Computed values

At the r2SCAN level, Zr₈C₃O₂ (C2/m) shows an average Bader volume of Zr of 16.9 Å3, an average Bader volume of C of 14.2 Å3 and an average Bader volume of O of 11.4 Å3.